| compound | space group | functional | result |
|---|---|---|---|
| Cu6CoF12 | P-1 | r2SCAN+U | energy above hull (E_hull) 82 meV/atom; electronic density of states at the Fermi level N(E_F) 0.36 per eV per atom; band-structure Sommerfeld coefficient γ_band 16.3 mJ/(mol K²); mass density 5.02 g/cm3 |
| MnCoP6 | C2/m | r2SCAN | energy above hull (E_hull) 63 meV/atom; E_coh 3.92 eV atom⁻¹; electronic density of states at the Fermi level N(E_F) 0.30 per eV per atom; band-structure Sommerfeld coefficient γ_band 5.76 mJ/(mol K²); mass density 4.15 g/cm3 |